First-principles data

Sc2MoGe2 (P4/mbm) / r²SCAN / unit cell volume (Z = 2): 180.0 Å³
Cu2HgGeTeSe3 (Cm) / HSE / cell volume (Z = 2): 396.0 Å³
Mg2Y3Sc (P4/mmm) / PET-OMAD-S (machine-learned potential) / cell volume: 161.2 Å³ / number of atoms in the cell: 6 / volume per atom: 26.87 Å³
Ce2Zn2Al4SiGe (Amm2) / HSE (remark: doubtful) / unit cell volume: 388.2 Å³ / number of atoms in the cell: 20 / volume per atom: 19.41 Å³
AuBiO2 (C2/m) / r²SCAN+D4 / unit cell volume (16 atoms): 285.7 Å³
Ra2TiTcO6 (Fm-3m) / r²SCAN+U / cell volume V (Z = 4): 539.2 Å³
Ge2Te3 (P-31m) / r²SCAN+D4 / cell volume: 298.0 Å³ / number of atoms in the cell: 10
ThTe2 (P-3m1) / r²SCAN+U+rVV10 / volume of the conventional unit cell (Z = 1): 120.1 Å³ / volume per atom: 40.02 Å³
Ga3AlP3N (Pmm2) / r²SCAN / volume of the unit cell: 139.9 Å³ / number of atoms in the cell: 8 / volume per atom: 17.49 Å³
Ba4TiO6 (R-3c) / r²SCAN / volume of the unit cell (hexagonal axes): 1154 Å³ / number of atoms in the cell: 66
C2N4S2 (C2/m) / r²SCAN+D4 / cell volume V: 242.6 Å³ / number of formula units Z: 2 / volume per atom: 15.16 Å³
Ta2VMo2 (R-3m) / HSE / unit cell volume (hexagonal axes, Z = 3): 238.4 Å³
In4GaAsSb4 (R3m) / PET-OMAD-S (machine-learned potential) / volume of the conventional unit cell (hexagonal axes): 963.1 Å³ / number of atoms in the cell: 30
KHS (I4mm) / LDA / unit cell volume: 133.9 Å³ / number of atoms in the cell: 6 / volume per atom: 22.31 Å³
CaNiAgSi2 (I-4m2) / PET-OMat-S (machine-learned potential) / unit cell volume (10 atoms): 172.8 Å³ / volume per atom: 17.28 Å³
CaUO4 (R-3m) / GGA-PBEsol / unit cell volume (hexagonal axes, 18 atoms): 225.4 Å³
Ir2MgAl (P4/mmm) / PET-OMat-S (machine-learned potential) / cell volume (Z = 1): 57.55 Å³
LaZrFe4Si4 (C2/m) / SevenNet-0 (machine-learned potential) / cell volume (20 atoms): 297.4 Å³
MoSeTe (C2/m) / rVV10 / conventional cell volume: 290.5 Å³ / number of formula units Z: 4
HfSSe (P3m1) / PBE+D3(BJ) (remark: doubtful) / volume of the conventional unit cell: 68.61 Å³ / number of formula units Z: 1
ScAgGe (P-6m2) / r²SCAN / unit cell volume: 112.5 Å³ / number of atoms in the cell: 6
MgCl2 (P4_2/mnm) / HSE / unit cell volume: 131.8 Å³ / number of atoms in the cell: 6 / volume per atom: 21.96 Å³
rocksalt ZrB / GGA-PBEsol / unit cell volume: 115.1 Å³ / number of atoms in the cell: 8
CsTlMg2Sb2 (P-3m1) / GGA-PBEsol / cell volume V (6 atoms): 195.3 Å³
Au5In (P4/mmm) / r²SCAN / unit cell volume: 110.6 Å³ / number of formula units Z: 1 / volume per atom: 18.43 Å³
patronite VS4 (C2/c) / r²SCAN+D4 / unit-cell volume (40 atoms): 851.6 Å³
AgMgGaF6 (P-31c) / r²SCAN / unit cell volume: 241.0 Å³ / number of formula units Z: 2 / volume per atom: 13.39 Å³
Ca2PtAu5Al4 (Cmmm) / HSE / cell volume V: 460.9 Å³ / number of formula units Z: 2 / volume per atom: 19.21 Å³
MgSO4 (I-4) / GGA-PBEsol / cell volume V: 208.0 Å³ / number of formula units Z: 2
Y4InSe3 (I4/mmm) / HSEsol / volume of the conventional unit cell (16 atoms): 394.3 Å³
SnH2Br2 (C2/c) / HSE06+D3 / volume of the conventional unit cell: 1022 Å³ / number of atoms in the cell: 40
scheelite-type HfGeO4 / PET-MAD-S 1.6 (machine-learned potential) / unit-cell volume: 247.4 Å³ / number of atoms in the cell: 24